| formula | space group | theory | result |
|---|---|---|---|
| Ni1 P1 Ta2 | Amm2, orthorhombic | r²SCAN | elastic stiffness C11 398 GPa; elastic stiffness C12 200 GPa; elastic stiffness C13 171 GPa; elastic stiffness C22 323 GPa; elastic stiffness C23 191 GPa; elastic stiffness C33 381 GPa |
| Be1 Cl1 I1 | C2/m, monoclinic | r2SCAN+rVV10 | electron effective mass at 12° from the normal to the ab plane 0.70 m₀; electron effective mass along the b axis 0.73 m₀; me* (12° from [100]) 2.8 m₀ |